Calculated properties

formula	space group	functional	gap slope with pressure [meV/GPa]	computed gap slope with log volume [eV]	computed least direct gap slope with log volume [eV]	hydrostatic bulk modulus [GPa]
ordered In2.5Ga0.5F4	I-4, no. 82	DFT (r2SCAN)	-162	2.44	1.67	15.1
Zn2Ni3O8	P63mc, no. 186	r2SCAN+U	-2.5	0.43	-0.22	172